DFT results

Within r2SCAN + SOC, RbAtCl4 (space group I4/mcm) is found to have a spin-orbit-induced spin splitting in the valence band of 0.00 meV, a VB spin-splitting coefficient α of 0.00 eV Å, an energy separation of the spin-split conduction bands of 0.00 meV and a conduction band spin splitting parameter αc of 0.00 eV Å.
Within r2SCAN + SOC, Na2S5 (space group Pba2) is found to have a spin-orbit-induced spin splitting in the valence band of 18 meV and an energy separation of the spin-split conduction bands of 0.00 meV.